DFT results

## Ge3SeS2 (space group P21/m, #11), sulfur monovacancy, 2e site (0.73, 0.25, 0.95)
r2SCAN+rVV10 with HSE06 band edges results
remark: further charges may be stable
transition level above valence band (+2/0): 0.30 eV
transition level below conduction band (+2/0): 0.60 eV
transition level above valence band (0/-1): 0.49 eV
transition level below conduction band (0/-1): 0.41 eV
transition level above valence band (-1/-2): 0.56 eV
transition level below conduction band (-1/-2): 0.34 eV

## IrPS (space group P213, #198), iridium monovacancy
HSE06 results
remark: further charges may be stable
transition level above valence band (0/-1): 1.43 eV
transition level below conduction band (0/-1): 1.28 eV
transition level above valence band (-1/-2): 1.77 eV
transition level below conduction band (-1/-2): 0.94 eV
transition level above valence band (-2/-3): 2.02 eV
transition level below conduction band (-2/-3): 0.69 eV

## HfZrO4 (HZO) (space group Pc, #7), tungsten-on-hafnium substitution, compositionally ordered alloy
r²SCAN results
remark: some electrons of W_Hf(-4) may be the host's own; some electrons of W_Hf(-6) may be the host's own; W_Hf(-6) may not be converged; the host may rearrange around W_Hf(-6)
transition level above valence band (-4/-6): 4.73 eV

## La3ONS2 (space group C2/m, #12), lanthanum monovacancy, 4i site at (0.2, 0, 0.67)
r2SCAN with HSE06 band edges results
transition level above valence band (+3/+2): 0.58 eV
transition level below conduction band (+3/+2): 2.35 eV
transition level above valence band (+2/+1): 0.89 eV
transition level below conduction band (+2/+1): 2.04 eV
transition level above valence band (+1/0): 1.12 eV
transition level below conduction band (+1/0): 1.80 eV